We ran r2SCAN on lead zirconium oxide (PbZr3O8) [I-42m] and found that its oxygen 2p occupation number per atom is 4.9 and its centre of gravity of the occupied O 2p states with respect to the top of the valence band is -2.00 eV.
When scandium aluminum selenide (ScAlSe3) [Ama2] is calculated with r2SCAN+rVV10 (remark: has imaginary modes; without LO-TO splitting), the highest phonon wavenumber at q = 0 (without LO–TO splitting) is 408 cm⁻¹.
When PbHg2STe2 [P3m1] is calculated with vdW-DF-cx, the computed min. direct gap is 0.299 eV.
When rubidium terbium neptunium sulfide (Rb4Tb3NpS8) [R-3m] is calculated with r2SCAN+rVV10 shifted to the HSE06 gap, the n_∞ is 2.19, the electronic part of the relative permittivity (ε_el) is 4.80, the optical constant n at 589 nm is 2.40, the optical anisotropy Δn in the long-wavelength limit is 0.179, the refractive-index anisotropy at 589 nm is 0.370 and the direct absorption edge (α = 1 μm⁻¹) is 1.88 eV.